DFT results

tetragonal Ta2PbSiGe4 (P-42m, #111) was studied in PET-MAD-S 1.6 (machine-learned potential), where its unit-cell volume (Z = 1) equals 208.0 Å³.
Within LDA, ZnGeN2 (P-6m2) is found to have a volume of the conventional unit cell (Z = 1) of 49.19 Å³.
Within r²SCAN+SOC, hexagonal Zr4B2SbS (P-6m2, #187) is found to have a volume of the unit cell (8 atoms) of 142.4 Å³.
tetragonal TaVO5 (P4/n, #85) was studied in SevenNet-0 (machine-learned potential), where its cell volume equals 193.2 Å³ and its number of atoms in the cell equals 14.
Within HSE06, monoclinic Gd2AgPtAl8Ge4 (C2/m, #12) is found to have a volume of the conventional unit cell of 635.4 Å³ and a number of atoms in the cell of 32.
tetragonal ScPt2Cd (P4/mmm, #123) was studied in LDA, where its unit cell volume equals 65.65 Å³ and its number of atoms in the cell equals 4.
Within r2SCAN, Y3Ga2As2 (R-3m) is found to have a unit cell volume (hexagonal axes, 21 atoms) of 484.7 Å³ and a volume per atom of 23.08 Å³.
orthorhombic ScNiH4 (Cmc21, #36) was studied in r2SCAN, where its volume of the conventional unit cell (24 atoms) equals 170.6 Å³.
CeMoO4Cl (Pc) was studied in AM05, where its volume of the conventional unit cell (28 atoms) equals 425.9 Å³ and its volume per atom equals 15.21 Å³.
tetragonal WS3 (P4/nmm, #129) was studied in r²SCAN+rVV10, where its unit cell volume (Z = 2) equals 231.1 Å³ and its volume per atom equals 28.89 Å³.
Within PET-MAD-S 1.6 (machine-learned potential), rhombohedral ZnPbF6 (R-3, #148) is found to have a volume of the conventional unit cell (hexagonal axes, Z = 3) of 332.6 Å³.
Within r2SCAN, rhombohedral In3SnO6 (R-3, #148) is found to have a unit cell volume (hexagonal axes, 120 atoms) of 1691 Å³.
Within r2SCAN, orthorhombic Ca2PdNiZn (Imm2, #44) is found to have a unit-cell volume (10 atoms) of 200.9 Å³.
orthorhombic MgGaB4 (Immm, #71) was studied in r2SCAN, where its volume of the conventional unit cell (Z = 2) equals 112.0 Å³.
Within r2SCAN, α-Al2O3 (R-3c) is found to have a cell volume V (hexagonal axes) of 254.4 Å³ and a number of atoms in the cell of 30.
Within MACE-MPA-0 (machine-learned potential), trigonal Nb4Al2BC (P312, #149) is found to have a unit cell volume of 361.9 Å³ and a number of atoms in the cell of 24.